| Crystal | Space group | Method | Absolute difference between majority- and minority-spin VBM energies [eV] | Conduction band edge splitting ΔEc between spin channels [eV] |
|---|---|---|---|---|
| KTiVBr6 | C2/c | r2SCAN+U+rVV10 | 1.64 | 0.73 |